Computed values

Crystal, Space group, Method, Conventional cell volume [Å³], Number of formula units Z
PdCuSn4, No. 123, HSE06, 135.1, 1